Calculated properties

| formula | symmetry | theory | remark | result |
|---|---|---|---|---|
| Cu4CoAl5 | P4/mmm | rMS-RPBEl | another spin order may be lower | net magnetic moment 0.77 μB per formula unit |
| Pd8Ga2Te | P4/mmm | r2SCAN | - | total magnetization per formula unit 0.00 μ_B |
| Mn3ZnN | Pm-3m | PBEsol | other calculations of this phase find no net moment | total magnetization per formula unit 3.86 μ_B |
| Zn3BeTe4 | P-43m | HSE06+D3 | - | net moment 0.00 μB/formula unit |
| CuMg4O2(AsO4)2 | P-1 | r²SCAN+U | - | net magnetic moment 0.00 μB/formula unit |
| KBaAs | F-43m | r²SCAN+rVV10 | - | total magnetic moment 0.00 μB per formula unit |
| TaNbSiTe4 | P21/c | r²SCAN+rVV10 | - | total magnetic moment 0.00 μB/formula unit |
| K2Ba3Fe8Co2As10 | C2/m | r2SCAN | - | total spin moment 0.00 μB per formula unit |
| Ca3Cu2FeN4 | Pmmm | r2SCAN | - | total magnetic moment 0.00 μB per formula unit |
| aluminium arsenate | P2/c | PBE | - | magnetic moment 0.00 μB per formula unit |
| Cs4IrS4 | C2/m | LDA | not the ground state; doubtful: the run may have ended in a false, metastable or unconverged electronic or spin state | total magnetic moment 0.01 μB/formula unit |
| NaBiS2 | P41212 | r2SCAN | - | net moment 0.00 μB/formula unit |